AgMgSn2Te4 [P2/m] by r²SCAN+rVV10 -> spectral width of the indefinite-permittivity range 0.00 eV, average interband dielectric loss factor ε″ over the 800–2500 nm band 12
Ag2NiRhF8 [P2/m] by r²SCAN+U -> Drude plasma energy ħΩ_p 0.64 eV, RMS Fermi velocity 1.17 ×10⁵ m/s, ρ0λ product 158 ×10⁻¹⁶ Ω m², min. plasma freq. 0.30 eV, highest plasma frequency ωp in any direction 0.85 eV, ρλ along the most favorable axis 92.4 ×10⁻¹⁶ Ω m²